DFT results

At the HSEsol level, Cu3GeO4 in I-42m, No. 121 shows a total magnetic moment of 1.00 μB per formula unit.
At the r2SCAN level, Ta16Ru7 in I4/mmm shows a total magnetic moment of 0.00 μB per formula unit.